Computed values

r2SCAN shifted to the HSE06 gap run on strontium selenite (Pnma, orthorhombic) finished: na(589 nm) = 1.82, nb(589 nm) = 1.89, c-axis refractive index at 589 nm = 1.88
r2SCAN+rVV10 run on Sn5BiSb4 (I4/mmm, tetragonal) finished: luminous transmittance of a 10 nm thick film = 14 %, width of the hyperbolic region = 0.00 eV, mean imaginary dielectric constant ε₂ due to interband transitions at wavelengths of 800 to 2500 nm = 53
DFT-HSE06 run on ordered GeTe0.8Se0.2(11-1) surface (C2/m, monoclinic), terminated by a half layer of Ge, with Te beneath, from the bulk band edges finished: surface EA = 3.96 eV
r2SCAN+rVV10 run on NbOI2 (C2), at 300 K finished: median vg (heat carriers, lowest-κ direction) = 1.1 km s⁻¹, median lifetime of heat-carrying phonons along the direction of lowest thermal conductivity = 65 ps